Simulation summary

formula	space group	case	functional	remark	result
Zr₃Ni₄As₄	Immm	spin-orbit: if heavy	anisotropic Eliashberg theory in r2SCAN	-	superconducting temperature by anisotropic Eliashberg theory in r2SCAN, with any correction for spin-orbit coupling 0.0 K
MgFeP2O7	P-1	-	r2SCAN+U	-	mean field temperature 15 K; Curie Weiss temperature 0.72 K; magnon bandwidth 3.0 meV; fastest magnon speed 0.68 km/s; slowest magnon speed 0.07 km/s
Tm₂Pd₂In	P4/mbm	-	r2SCAN meta-GGA	-	electrons per atom (filled shells, In 5p) 2.3; band centre from the Fermi level (filled shells, In 5p) -2.34 eV
Sr₂Au₂CoO₂S₂	I4/mmm	-	PBEsol+DMFT	-	largest lasting moment of a d shell in the paramagnet 2.799 μB; largest instantaneous moment of a d shell 2.860 μB
K₄Ru₂OF₁₀	I4/mmm	-	r2SCAN meta-GGA	-	electrons per atom (filled shells, F 2p) 5.6; band centre from the valence band top (filled shells, F 2p) -4.19 eV
RbMnSnBr₅	C2/c	-	HSE06 hybrid DFT	-	calculated band gap 3.22 eV
Ba₆Au₅Sn	Immm	-	r2SCAN meta-GGA	-	mean Bader charge (Ba) 1.23 e; mean Bader charge (Au) -1.19 e; mean Bader charge (Sn) -1.42 e
Pb	Fm-3m	-	HSE12s	-	density of states within about 0.2 eV of the Fermi level 0.423 states/eV per atom; mean Fermi velocity 16.86 10⁵ m/s
LaCoTeO₆	P6₃22	-	r2SCAN, at 300 K with vibrations	-	volume at 300 K with vibrations by r2SCAN 13.00 Å³ per atom
Bi₃FeCr₂O₁₂	C2/c	-	r2SCAN+U	-	electron mass (at 4° from c) 1.9 m_e; electron mass (at 4° from the normal to the bc plane) 7.0 m_e; electron mass (along b) 12 m_e
C13H16N4O3	P-1	-	r2SCAN+rVV10 shifted to the HSE06 gap	-	refractive index at 589 nm (at 54° from a) 1.54; refractive index at 589 nm (at 43° from c) 1.75; refractive index at 589 nm (at 40° from b) 1.85
P63/mmc Ru(10-11) on P21 AsS2(100)	-	-	r2SCAN+rVV10 with HSE06 band edges	this method failed a lab check: a barrier's change between two metals on one substrate	electron barrier 0.84 eV; hole barrier 1.21 eV
In4As3P	Pmm2	P vacancy	DD-RSH-CAM	further charges may be stable	transition level above valence band (+3/+1) 0.14 eV; transition level below conduction band (+3/+1) 0.56 eV; transition level above valence band (+1/-1) 0.63 eV; transition level below conduction band (+1/-1) 0.07 eV
NbSe₂ contact to 1L-SnSe	-	-	r2SCAN+rVV10 with HSE06 band edges	this method failed a lab check: a barrier's change between two contacts, against spectra	electron barrier 1.57 eV; hole barrier -0.0216 eV
4H-SiC	P6₃mc	As–Si complex (AsSi–SiC)	HSE06 hybrid DFT	As_Si–Si_C can rearrange into a lower defect; shallow levels aren't counted	lowest stable charge -1 e
MnAl₂I₂Br₆	C2/m	-	HSE06 hybrid DFT	-	sizes of the largest moments within atomic spheres (Mn) 4.56 μB
SrCoNpO5	C2/c	-	HSE06 hybrid DFT	-	sizes of the largest moments within atomic spheres (Co) 2.47 μB; sizes of the largest moments within atomic spheres (Np) 1.08 μB
ordered In₀.₈Al₀.₂As	I4̄	-	r2SCAN meta-GGA	-	lowest optical phonon at the zone centre (negative if imaginary) 64.63 cm⁻¹; mean lattice thermal conductivity at 300 K 15.10 W/(m K); lattice thermal conductivity across the c axis at 300 K 15.31 W/(m K); lattice thermal conductivity along the c axis at 300 K 14.68 W/(m K); mean lattice thermal conductivity at 300 K with a single isotope of each element 15.12 W/(m K)
SrCaTiO4	P4/nmm	(110) surface	r2SCAN+rVV10	-	surface energy 1.17 J/m²
Ti₂MoCo	P4/mmm	-	r2SCAN meta-GGA	-	states at the Fermi level 0.79 per eV per atom
Cu₂Ga₂TeSe₃	C2	evaluated at temperature T = 300 K	r2SCAN meta-GGA	-	lattice thermal conductivity 7.0 W/(m K); isotopically pure lattice thermal conductivity 7.1 W/(m K); lattice thermal conductivity in 100 nm grains 3.1 W/(m K); lattice thermal diffusivity 4.1 mm²/s; isochoric heat capacity 1.70 MJ/(m³ K); heat capacity weighted anharmonic linewidth percent of frequency 1.7
Ca2Au4Al3	Cmce	-	r2SCAN meta-GGA	-	interband ε2 (3 eV) 6.7; interband ε2 (5 eV) 5.0
CdGa₂Br₆	C2/c	-	r2SCAN+rVV10	-	band centre from the valence band top (filled shells, Br 4p) -1.82 eV
ZrNbB₃	Cmcm	-	r2SCAN meta-GGA	-	resistivity at 300 K 9.9 μΩ cm